Task: estimate the r²SCAN result for the (010) surface of orthorhombic Ti18O17N13 (Amm2).
Answer: surface energy 1.00 J/m^2

Q: What does HSE06 give for tetragonal CaCoNiSi2 (I-4m2) (remark: doubtful: a missing or small moment may come from starting with too little spin, or none)?
A: The density of states within about 0.2 eV of the Fermi energy is 0.484 states/eV per atom.

Task: estimate the GAM result for monoclinic Y2Ru2Ga3 (C2/m).
Answer: density of states within about 0.2 eV of the Fermi energy 0.574 states/eV per atom

Q: What does r²SCAN give for orthorhombic Tm3Ru (Pnma)?
A: The density of states at the Fermi level is 0.54 per eV per atom.

Q: What does r2SCAN+U give for tetragonal PaWO4 (I-4m2)?
A: The ΔE to next VB (same spin) is 0.27 eV.

Q: What does a hydrogen-like model (on r2SCAN+rVV10's band mass) give for Sc incorporated on the Hf sublattice (Sc(Hf)) in alpha-HfNBr (remark: a hydrogen-like estimate)?
A: The acceptor level position above Ev is 0.06 eV and the distance of the deepest charge transition level from the closer band edge is 0.06 eV.

Q: What does r²SCAN give for trigonal LaScZn2In2 (P3m1)?
A: The compression modulus is 68 GPa.

Task: estimate the HSE06 result for Cu incorporated on the Co sublattice (Cu(Co)) in tetragonal CoAl5 (I4/mcm) (site fraction 1/4) (remark: doubtful: it includes the strain energy of another functional's geometry).
Answer: substitutional energy 0.97 eV